{"formula": "CuCrGeS4", "sg": "#74", "case": "300 K", "xc": "DFT-r2SCAN", "phononic part of the thermal conductivity [W m⁻¹ K⁻¹]": 9.1, "isotopically pure lattice thermal conductivity [W m⁻¹ K⁻¹]": 9.2, "κL at 100 nm grain size [W m⁻¹ K⁻¹]": 4.1, "thermal diffusivity of the lattice [mm²/s]": 4.3, "isochoric heat capacity Cv [MJ/(m³ K)]": 2.11, "heat-capacity-weighted mean anharmonic linewidth relative to frequency (%)": 1.4}
{"formula": "Tm(SO4)(OH)", "sg": "#14", "case": "600 K", "xc": "DFT-r2SCAN", "lattice thermal conductivity along the a axis [W m⁻¹ K⁻¹]": 1.2, "lattice part of the thermal conductivity along c [W m⁻¹ K⁻¹]": 1.3}
{"formula": "Dy2Sn2O7", "sg": "#227", "case": "300 K", "xc": "DFT-r2SCAN", "phononic part of the thermal conductivity [W m⁻¹ K⁻¹]": 3.6, "isotopically pure lattice thermal conductivity [W m⁻¹ K⁻¹]": 3.7, "κL at 100 nm grain size [W m⁻¹ K⁻¹]": 2.3, "thermal diffusivity of the lattice [mm²/s]": 1.4, "isochoric heat capacity Cv [MJ/(m³ K)]": 2.53, "heat-capacity-weighted mean anharmonic linewidth relative to frequency (%)": 3.7}
{"formula": "dolomite-type SrSn(BO3)2", "sg": "#148", "case": "300 K", "xc": "DFT-r2SCAN", "lattice thermal conductivity along the a axis [W m⁻¹ K⁻¹]": 8.8, "lattice thermal conductivity along the b axis [W m⁻¹ K⁻¹]": 8.8, "lattice part of the thermal conductivity along c [W m⁻¹ K⁻¹]": 5.2}
{"formula": "Ag2ScAlO4", "sg": "P-3m1", "case": "at 300 K", "xc": "DFT-r2SCAN", "lattice thermal conductivity along the a axis [W m⁻¹ K⁻¹]": 18, "lattice thermal conductivity along the b axis [W m⁻¹ K⁻¹]": 18, "lattice part of the thermal conductivity along c [W m⁻¹ K⁻¹]": 23}
{"formula": "KZnP", "sg": "#194", "case": "600 K", "xc": "DFT-r2SCAN", "lattice thermal conductivity along the a axis [W m⁻¹ K⁻¹]": 3.5, "lattice thermal conductivity along the b axis [W m⁻¹ K⁻¹]": 3.5, "lattice part of the thermal conductivity along c [W m⁻¹ K⁻¹]": 1.2}
{"formula": "CaNiRuO6", "sg": "#5", "case": "300 K", "xc": "r²SCAN+U", "lattice thermal conductivity along the a axis [W m⁻¹ K⁻¹]": 6.5, "lattice thermal conductivity along the b axis [W m⁻¹ K⁻¹]": 5.4, "lattice part of the thermal conductivity along c [W m⁻¹ K⁻¹]": 3.1}
{"formula": "BaMn2AsP", "sg": "#107", "case": "300 K", "xc": "DFT-r2SCAN", "phononic part of the thermal conductivity [W m⁻¹ K⁻¹]": 4.5, "isotopically pure lattice thermal conductivity [W m⁻¹ K⁻¹]": 4.5, "κL at 100 nm grain size [W m⁻¹ K⁻¹]": 3.2, "thermal diffusivity of the lattice [mm²/s]": 2.6, "isochoric heat capacity Cv [MJ/(m³ K)]": 1.74, "heat-capacity-weighted mean anharmonic linewidth relative to frequency (%)": 1.1}
{"formula": "ζ-Mn2N", "case": "300 K", "xc": "DFT-r2SCAN", "remark": "These force constants put the top of the spectrum at 523 cm⁻¹, where frozen waves give 577, so the fit is doubtful; metallic, and in good metals electrons carry most of the heat; the lattice part leaves out scattering by electrons, so may be too high", "phononic part of the thermal conductivity [W m⁻¹ K⁻¹]": 11, "isotopically pure lattice thermal conductivity [W m⁻¹ K⁻¹]": 11, "κL at 100 nm grain size [W m⁻¹ K⁻¹]": 8.0, "thermal diffusivity of the lattice [mm²/s]": 3.5, "isochoric heat capacity Cv [MJ/(m³ K)]": 3.16, "heat-capacity-weighted mean anharmonic linewidth relative to frequency (%)": 0.84}
{"formula": "InGaAl2O6", "sg": "C2/c", "case": "at 300 K", "xc": "DFT-r2SCAN", "phononic part of the thermal conductivity [W m⁻¹ K⁻¹]": 6.2, "isotopically pure lattice thermal conductivity [W m⁻¹ K⁻¹]": 6.2, "κL at 100 nm grain size [W m⁻¹ K⁻¹]": 4.0, "thermal diffusivity of the lattice [mm²/s]": 2.5, "isochoric heat capacity Cv [MJ/(m³ K)]": 2.51, "heat-capacity-weighted mean anharmonic linewidth relative to frequency (%)": 2.4}
{"formula": "FeGa2S4", "sg": "#121", "case": "300 K", "xc": "DFT-r2SCAN", "phononic part of the thermal conductivity [W m⁻¹ K⁻¹]": 16, "isotopically pure lattice thermal conductivity [W m⁻¹ K⁻¹]": 17, "κL at 100 nm grain size [W m⁻¹ K⁻¹]": 7.2, "thermal diffusivity of the lattice [mm²/s]": 9.3, "isochoric heat capacity Cv [MJ/(m³ K)]": 1.76, "heat-capacity-weighted mean anharmonic linewidth relative to frequency (%)": 0.69}
{"formula": "La2Ti2O7", "sg": "#12", "case": "600 K", "xc": "DFT-r2SCAN", "lattice thermal conductivity along the a axis [W m⁻¹ K⁻¹]": 2.9, "lattice thermal conductivity along the b axis [W m⁻¹ K⁻¹]": 1.5, "lattice part of the thermal conductivity along c [W m⁻¹ K⁻¹]": 1.9}
{"formula": "8H-BaMnO3", "case": "300 K", "xc": "r²SCAN+U", "phononic part of the thermal conductivity [W m⁻¹ K⁻¹]": 4.1, "isotopically pure lattice thermal conductivity [W m⁻¹ K⁻¹]": 4.1, "κL at 100 nm grain size [W m⁻¹ K⁻¹]": 3.1, "thermal diffusivity of the lattice [mm²/s]": 1.7, "isochoric heat capacity Cv [MJ/(m³ K)]": 2.47, "heat-capacity-weighted mean anharmonic linewidth relative to frequency (%)": 1.6}
{"formula": "PbCdOCl2", "sg": "#14", "case": "300 K", "xc": "DFT-r2SCAN", "phononic part of the thermal conductivity [W m⁻¹ K⁻¹]": 0.88, "isotopically pure lattice thermal conductivity [W m⁻¹ K⁻¹]": 0.89, "κL at 100 nm grain size [W m⁻¹ K⁻¹]": 0.75, "thermal diffusivity of the lattice [mm²/s]": 0.53, "isochoric heat capacity Cv [MJ/(m³ K)]": 1.66, "heat-capacity-weighted mean anharmonic linewidth relative to frequency (%)": 5.7}
{"formula": "ZnMnFe4O8", "sg": "#216", "case": "300 K", "xc": "r²SCAN+U", "phononic part of the thermal conductivity [W m⁻¹ K⁻¹]": 18, "isotopically pure lattice thermal conductivity [W m⁻¹ K⁻¹]": 18, "κL at 100 nm grain size [W m⁻¹ K⁻¹]": 7.9, "thermal diffusivity of the lattice [mm²/s]": 6.1, "isochoric heat capacity Cv [MJ/(m³ K)]": 2.96, "heat-capacity-weighted mean anharmonic linewidth relative to frequency (%)": 1.8}
{"formula": "defect chalcopyrite ZnGa2S4", "case": "600 K", "xc": "DFT-r2SCAN", "phononic part of the thermal conductivity [W m⁻¹ K⁻¹]": 6.9, "isotopically pure lattice thermal conductivity [W m⁻¹ K⁻¹]": 7.0, "κL at 100 nm grain size [W m⁻¹ K⁻¹]": 3.8, "thermal diffusivity of the lattice [mm²/s]": 3.6, "isochoric heat capacity Cv [MJ/(m³ K)]": 1.92, "heat-capacity-weighted mean anharmonic linewidth relative to frequency (%)": 2.0}
{"formula": "In3O2F5", "sg": "#62", "case": "300 K", "xc": "DFT-r2SCAN", "lattice thermal conductivity along the a axis [W m⁻¹ K⁻¹]": 3.9, "lattice thermal conductivity along the b axis [W m⁻¹ K⁻¹]": 2.2, "lattice part of the thermal conductivity along c [W m⁻¹ K⁻¹]": 3.0}
{"formula": "manganese cordierite Mn2Al4Si5O18", "case": "600 K", "xc": "r²SCAN+U", "lattice thermal conductivity along the a axis [W m⁻¹ K⁻¹]": 2.6, "lattice thermal conductivity along the b axis [W m⁻¹ K⁻¹]": 2.8, "lattice part of the thermal conductivity along c [W m⁻¹ K⁻¹]": 3.5}
{"formula": "okayamalite (Ca2SiB2O7)", "case": "600 K", "xc": "DFT-r2SCAN", "phononic part of the thermal conductivity [W m⁻¹ K⁻¹]": 5.1, "isotopically pure lattice thermal conductivity [W m⁻¹ K⁻¹]": 5.2, "κL at 100 nm grain size [W m⁻¹ K⁻¹]": 4.2, "thermal diffusivity of the lattice [mm²/s]": 1.5, "isochoric heat capacity Cv [MJ/(m³ K)]": 3.50, "heat-capacity-weighted mean anharmonic linewidth relative to frequency (%)": 3.7}
{"formula": "triclinic Mg2V2O7", "case": "300 K", "xc": "DFT-r2SCAN", "lattice thermal conductivity along the a axis [W m⁻¹ K⁻¹]": 2.6, "lattice thermal conductivity along the b axis [W m⁻¹ K⁻¹]": 2.6, "lattice part of the thermal conductivity along c [W m⁻¹ K⁻¹]": 2.2}
{"formula": "Rb2Zr(IO3)6", "sg": "#148", "case": "600 K", "xc": "DFT-r2SCAN", "phononic part of the thermal conductivity [W m⁻¹ K⁻¹]": 0.84, "isotopically pure lattice thermal conductivity [W m⁻¹ K⁻¹]": 0.84, "κL at 100 nm grain size [W m⁻¹ K⁻¹]": 0.80, "thermal diffusivity of the lattice [mm²/s]": 0.36, "isochoric heat capacity Cv [MJ/(m³ K)]": 2.29, "heat-capacity-weighted mean anharmonic linewidth relative to frequency (%)": 7.7}
{"formula": "YIn2AlS6", "sg": "C2/c", "case": "at 300 K", "xc": "r²SCAN+rVV10", "lattice thermal conductivity along the a axis [W m⁻¹ K⁻¹]": 1.7, "lattice thermal conductivity along the b axis [W m⁻¹ K⁻¹]": 1.4, "lattice part of the thermal conductivity along c [W m⁻¹ K⁻¹]": 1.7}
{"formula": "Sr2AgPtO6", "sg": "#14", "case": "300 K", "xc": "DFT-r2SCAN", "lattice thermal conductivity along the a axis [W m⁻¹ K⁻¹]": 2.2, "lattice thermal conductivity along the b axis [W m⁻¹ K⁻¹]": 2.3, "lattice part of the thermal conductivity along c [W m⁻¹ K⁻¹]": 2.6}
{"formula": "wurtzite GaN", "sg": "P63mc", "case": "at 600 K", "xc": "DFT-r2SCAN", "lattice thermal conductivity along the a axis [W m⁻¹ K⁻¹]": 100, "lattice thermal conductivity along the b axis [W m⁻¹ K⁻¹]": 100, "lattice part of the thermal conductivity along c [W m⁻¹ K⁻¹]": 100}